RbNpVCl6 in P-31c by r2SCAN+U+rVV10 shifted to the HSE06 gap => direct optical absorption onset E_onset at 1 μm⁻¹ 4.42 eV, calculated energy difference ΔE (absorption onset minus band gap) 0.65 eV, direct optical absorption onset E_onset at 10 μm⁻¹ 5.06 eV, linear absorption coefficient (direct transitions, 589 nm) 0.00 per μm, theoretical maximum power conversion efficiency of a 0.5 μm thick solar cell from direct absorption 0.0 %
Ti2Ag5 in R-3m, at 12 GPa by r2SCAN => atomic volume 16 A^3/atom
YZn2AlGa in F222 by HSE06 => near-Fermi-level density of states (DOS, window half-width ≈ 0.4 eV) 0.202 states/eV per atom, highest Γ-point phonon frequency of the simulation cell 295.5 cm-1, mixing enthalpy with respect to I4/mmm YZn2Ga2 and I4/mmm YZn2Al2 -3.208 meV per atom
AsInO3 in Pnma by GAM => atomic volume 13 A^3/atom
MnCoSi2 in P21, (100) surface by r2SCAN (remark: on the MnSi side of (100), next to Mn) => energy of dissociatively adsorbed H2O with adjacent fragments, using the r²SCAN functional -0.26 eV
BaSr2UO6 in Pc by r2SCAN => occupation n_2p per O atom 4.9, VBM-referenced center of mass of the occupied O 2p partial DOS -1.52 eV
Ba2PdPuO6 in R-3 by r2SCAN+U => convex hull distance ΔE_hull 9 meV per atom, volumetric mass density 8.10 g/cm^3
(10-10)-oriented Mg3IrGa3Ge2 surface in P-62m, 5.9 Å film by MACE-MPA-0 (machine-learned potential) => γ_surf 0.7 J m-2